| Compound | Space group | Method | Magnetic moment [μB/formula unit] |
|---|---|---|---|
| NbV2Sn | No. 123 | r2SCAN meta-GGA | 0.00 |